crystal & space group & case & theory & remark & result \\
\hline
tetragonal NiMnPt$_2$Co$_4$Cu$_4$ & I4/mmm & - & PBEsol+SOC & - & electronic DOS in a window of about ±0.4 eV centered on the Fermi energy 0.983 states/eV per atom; largest local magnetic moment (spin contribution) 3.544 μ_B; largest single-atom μ$_{orb}$ (magnitude) 0.104 μ_B \\
cubic PdTi$_6$Sb & Pm$\bar{3}$ & magnesium at the titanium position (Mg$_\text{Ti}$), 8.33% Mg & r2SCAN meta-GGA & - & electronic DOS in a window of about ±0.4 eV centered on the Fermi energy 1.056 states/eV per atom \\
B20 TcSi & - & - & optB86b-vdW & - & electronic DOS in a window of about ±0.4 eV centered on the Fermi energy 0.694 states/eV per atom \\
monoclinic Ni$_3$PdZr$_2$HfSb$_4$ & Pm & on the lattice of HfZr2PdNi3As4 & DFT (PBEsol) & - & electronic DOS in a window of about ±0.4 eV centered on the Fermi energy 0.404 states/eV per atom \\
Sc8C3Se4O & R-3m & Br substituting for Se (site 1 of 2), 1 in 8 & HISS & - & electronic DOS in a window of about ±0.4 eV centered on the Fermi energy 0.267 states/eV per atom \\
tetragonal AuNiZrSi$_2$ & I$\bar{4}$m2 & - & rSCAN & - & electronic DOS in a window of about ±0.4 eV centered on the Fermi energy 0.358 states/eV per atom \\
tetragonal NiPd$_2$Sc & P4/mmm & neutral palladium-on-scandium antisite (Pd$_\text{Sc}$), 32-atom cell & HSE06 hybrid DFT & doubtful: the cells may be in different spin or electronic states, so their differences needn't come from the stated change & electronic DOS in a window of about ±0.4 eV centered on the Fermi energy 0.238 states/eV per atom; electron spin polarization in an energy window around E$_F$ -26.29 %; net μ$_{spin}$ per cell 7.002 μ_B; largest local magnetic moment (spin contribution) 0.949 μ_B \\
monoclinic Ti$_2$Zr$_4$O$_3$ & C2/m & - & DFT-LDA & - & electronic DOS in a window of about ±0.4 eV centered on the Fermi energy 0.445 states/eV per atom; frequency of the highest optical mode at Γ in the computed cell 478.0 1/cm \\